compound & symmetry & functional & result \\
\hline
Cu2Zn & I41/amd & DFT-r2SCAN & energy above hull 3 meV/atom; cohesive energy 3.17 eV/atom; states at Fermi level 0.28 per eV per atom; unenhanced Sommerfeld coefficient 1.98 mJ/(mol K²); density 8.81 g/cm³ \\
CaLaPdCu & Amm2 & DFT-r2SCAN & energy above hull 20 meV/atom; cohesive energy 3.97 eV/atom; states at Fermi level 0.69 per eV per atom; unenhanced Sommerfeld coefficient 6.52 mJ/(mol K²); density 5.91 g/cm³ \\
Bi$_2$NiRhO$_6$ & P2$_1$/c & r²SCAN+U & energy above hull 45 meV/atom; states at Fermi level 0.24 per eV per atom; unenhanced Sommerfeld coefficient 5.7 mJ/(mol K²); density 9.30 g/cm³; formation energy with spin-orbit coupling -1.122 eV/atom \\
K$_4$Ce$_3$InS$_8$ & R-3m & r²SCAN+rVV10 & energy above hull 39 meV/atom; cohesive energy 4.61 eV/atom; states at Fermi level 0.31 per eV per atom; unenhanced Sommerfeld coefficient 11.7 mJ/(mol K²); density 3.65 g/cm³ \\
CrRhPt & I4mm & DFT-r2SCAN & energy above hull 33 meV/atom; cohesive energy 5.15 eV/atom; states at Fermi level 0.61 per eV per atom; unenhanced Sommerfeld coefficient 4.32 mJ/(mol K²); density 13.86 g/cm³; formation energy with spin-orbit coupling -0.278 eV/atom \\
Rb$_6$TcP$_4$ & P6$_3$mc & r²SCAN+rVV10 & energy above hull 0.0 meV/atom; cohesive energy 2.81 eV/atom; states at Fermi level 0.36 per eV per atom; unenhanced Sommerfeld coefficient 9.2 mJ/(mol K²); density 3.22 g/cm³ \\
Y$_4$S$_3$ & C2/m & DFT-r2SCAN & energy above hull 1 meV/atom; cohesive energy 5.57 eV/atom; states at Fermi level 0.45 per eV per atom; unenhanced Sommerfeld coefficient 7.49 mJ/(mol K²); density 4.59 g/cm³ \\
Cr2Pd4Cu3 & C2/m & DFT-r2SCAN & energy above hull 20 meV/atom; cohesive energy 4.01 eV/atom; states at Fermi level 0.45 per eV per atom; unenhanced Sommerfeld coefficient 9.54 mJ/(mol K²); density 9.67 g/cm³ \\
MnNiRh6 & P4/mmm & DFT-r2SCAN & energy above hull 36 meV/atom; cohesive energy 5.15 eV/atom; states at Fermi level 1.20 per eV per atom; unenhanced Sommerfeld coefficient 22.56 mJ/(mol K²); density 11.33 g/cm³ \\
Co2ZnSn & Fm-3m & DFT-r2SCAN & energy above hull 117 meV/atom; cohesive energy 3.46 eV/atom; states at Fermi level 0.40 per eV per atom; unenhanced Sommerfeld coefficient 3.76 mJ/(mol K²); density 9.46 g/cm³; formation energy with spin-orbit coupling 0.089 eV/atom \\
MgPd4P2 & Cmmm & DFT-r2SCAN & energy above hull 35 meV/atom; cohesive energy 4.14 eV/atom; states at Fermi level 0.33 per eV per atom; unenhanced Sommerfeld coefficient 5.39 mJ/(mol K²); density 7.85 g/cm³ \\
Hf$_6$CuZn$_5$ & Immm & DFT-r2SCAN & energy above hull 34 meV/atom; cohesive energy 4.32 eV/atom; states at Fermi level 0.54 per eV per atom; unenhanced Sommerfeld coefficient 15.4 mJ/(mol K²); density 11.56 g/cm³; formation energy with spin-orbit coupling -0.205 eV/atom \\